At the PBEsol level, Rb2HfCl4Br2 (I4/m, no. 87) shows a lowest q = 0 optical phonon frequency ν_opt (minus sign if imaginary) of 31.30 cm^-1, a mean clamped-ion dielectric constant of 3.100, a long-wavelength refractive index n∞ averaged over polarisation directions of 1.761 and a birefringence Δn (ne − no) of 0.047.

At the r2SCAN with HSE06 band edges level, the ScGa2–O-terminated diamond (001) interface (remark: this method failed its lab check) shows a barrier height ΦBn of 3.16 eV and a barrier height ΦBp of 2.14 eV.